{"compound": "In2O2IBr", "space_group": "Pmm2", "method": "r²SCAN+rVV10", "unit cell volume [Å³]": 136.1, "number of formula units Z": 1}
{"compound": "KLiZnCl4", "space_group": "I-4", "method": "r²SCANh", "unit cell volume (14 atoms) [Å³]": 369.3, "volume per atom [Å³]": 26.38}